DFT results

| Formula | Symmetry | Case | Method | Remark | Result |
|---|---|---|---|---|---|
| C₂GaGeNb₄ | P-6m2, no. 187 | - | r2SCAN | - | Drude plasma frequency 4.19 eV; root mean square (RMS) electron velocity on the Fermi surface 5.42 ×10⁵ m/s; product of resistivity and mean free path 16.0 ×10⁻¹⁶ Ω m²; lowest plasma frequency ω_p 2.87 eV; plasma frequency along the direction where it is highest 4.71 eV; best-axis ρλ 12.7 ×10⁻¹⁶ Ω m² |
| Ag₃Se₂TaTe₂ | Cmm2, no. 35 | - | r2SCAN + spin-orbit coupling | - | undoped electrical conductivity over relaxation time at 900 K 0.0011 ×10¹⁸ per Ω m s |
| marcasite LiO₂(001) surface | - | half a plane of LiO₂ termination above LiO₂ | r2SCAN | - | surface formation energy 0.4 J/m^2 |
| Br₆NaTl₅ | C2/m, no. 12 | - | r2SCAN+rVV10 | - | energy spacing of the two uppermost valence bands 0.15 eV |
| Y2ZnPt3 | R-3m | on the lattice of Y2ZnNi3 | r2SCAN | - | lowest zone-center optical phonon frequency (negative if imaginary) 52.28 cm-1 |
| Al₂Cu₂IrPdTi₂ | P-4m2, no. 115 | 193Ir Mössbauer parameters | r2SCAN | - | chemical isomer shift of Ir relative to iridium metal 1.44 mm/s |
| Ca3NiCu2Al6 | R-3m | - | r2SCAN | - | 450 nm reflectance 54 %; 550 nm reflectance 58 %; 633 nm reflectance 65 %; 650 nm reflectance 66 % |
| LaNb₁₁O₂₉W | Cm, no. 8 | - | r2SCAN | - | heat of formation -2.8 eV/atom |
| CuGe2P3 | Imm2 | (211) surface | r2SCAN | - | surface formation energy 0.9 J/m^2 |
| OY₅ | R-3m, no. 166 | - | SevenNet-l3i5 (machine-learned potential) | - | elastic stiffness c44 11.56 GPa; Poisson's ratio ν_H in the Hill approximation 0.357; polycrystalline longitudinal sound velocity 3.726 km s⁻¹; transverse elastic wave velocity in the polycrystal 1.755 km s⁻¹; Debye temperature Θ_D from the average sound velocity 195.7 K |
| SbSiV | P4/nmm, no. 129 | Zr_V defect, 1 of 8 replaced | TPSS | - | density of states within about 0.4 eV of the Fermi energy 0.334 states/eV per atom |
| In₂Pd₂Sn | Pmmn, no. 59 | 119Sn Mössbauer parameters | r2SCAN | - | isomeric shift of Sn referred to CaSnO₃ or SnO₂ 1.95 mm/s; Mössbauer quadrupole splitting of tin -0.65 mm/s; EFG tensor eigenvalue V_zz for Sn 7.23 ×10²¹ V/m²; Sn quadrupolar asymmetry parameter η_Q 0.73 |
| CdAl4Sb4S | R3m | (01-120) surface, ending in Al4Sb4 over CdS and, on the other side, ending in CdS over Al4Sb4 | r2SCAN+rVV10 | - | averaged surface energy E_surf 0.73 J/m^2; average isotropic surface stress (positive = tensile) 0.6 N/m |
| HfZrO4 | I41md | no spin | r2SCAN | - | heat of formation -3.7 eV/atom |
| FeIr₃ | Imm2, no. 44 | - | r2SCAN | - | EFG tensor eigenvalue V_zz for Fe -1.32 ×10²¹ V/m² |
| B₂F₂O₃Pb | P31m, no. 157 | - | HSE06+BSE | - | ground-state direct-exciton binding energy 0.853 eV; E_opt (first bright exciton) 6.134 eV; n_BSE(589 nm) 1.969 |
| Ca₂Ge₃MgNi₄ | P-4m2, no. 115 | - | r2SCAN | - | Drude plasma frequency 4.37 eV; root mean square (RMS) electron velocity on the Fermi surface 4.46 ×10⁵ m/s; product of resistivity and mean free path 12.0 ×10⁻¹⁶ Ω m²; lowest plasma frequency ω_p 3.67 eV; plasma frequency along the direction where it is highest 4.68 eV; best-axis ρλ 9.97 ×10⁻¹⁶ Ω m² |
| HfP₂Ti | P-6m2, no. 187 | - | r2SCAN | - | bare intraband plasma frequency ħω_p 2.77 eV; minimum principal-axis bare plasma energy ħω_p,min 2.01 eV; lowest plasmon frequency 19.79 eV; plasmonic figure of merit −ε′/ε″ at 633 nm 0.07; solar absorptance α_s (opaque) 45 %; light transmittance τ_v of a 10 nm layer 28 % |
| CaLaON | P4/mmm | - | HSE06 + spin-orbit coupling | - | Seebeck coefficient along a at zero doping and T = 600 K -218 uV/K; Seebeck coefficient along a at zero doping and T = 900 K -154 uV/K; Seebeck tensor component S_cc at 600 K without doping -289 uV/K; Seebeck tensor component S_cc at 900 K without doping -342 uV/K |
| wurtzite SeZn | - | - | r2SCAN | - | constant-volume temperature coefficient of the bandgap at 300 K -0.36 meV/K; constant-volume zero-point band-gap renormalisation -59 meV; vibrational correction to the static bandgap at 300 K without lattice expansion -139 meV |
| post-perovskite GeMgO₃ | - | Hᵢ defect | DD-RSH-CAM | further charges may be stable | (+/-) transition level above the valence band 5.81 eV; (+/-) transition level below the conduction band 0.43 eV |
| Na21Ba14CaN6 | C2/m | - | r2SCAN | - | Ba 5d PDOS at E_F (states/eV/Ba atom) 0.46; Ca 3d PDOS at E_F (states/eV/Ca atom) 0.019; N 2p PDOS at E_F (states/eV/N atom) 0.089 |
| monoclinic O₂Zr | P2₁/c, no. 14 | Si_Zr-Oᵢ complex | PBE0 | - | (+/0) donor level above the valence band 1.68 eV; (0/2-) transition level above the valence band 2.77 eV |
| Ba₄O₉Sb₂ | P6₃/mmc, no. 194 | - | r2SCAN | - | average Bader charge of Ba 1.61 e; average Bader charge of Sb 2.95 e; average Bader charge of O -1.37 e |